When holes in monoclinic Hf2TiPd4As4 [Pm, No. 6] is calculated with r2SCAN+SOC (remark: The undoped crystal's own electrons and holes change the coefficient by 10 μV/K or more up to 10²⁰ per cm³ at 300 K, up to 10²¹ at 600 K and up to 10²¹ at 900 K, and the second set's often at heavier doping and lower temperature too. Those values hang on the overlap, and on giving electrons and holes the same relaxation time. r2SCAN can close a real gap. HSE06 gives these bands no gap), the S at carrier concentration 1e+18 cm⁻³ and T = 300 K is 4 uV/K, the S at carrier concentration 1e+19 cm⁻³ and T = 300 K is 6 uV/K, the S at carrier concentration 1e+20 cm⁻³ and T = 300 K is 23 uV/K and the S at carrier concentration 1e+21 cm⁻³ and T = 300 K is 34 uV/K.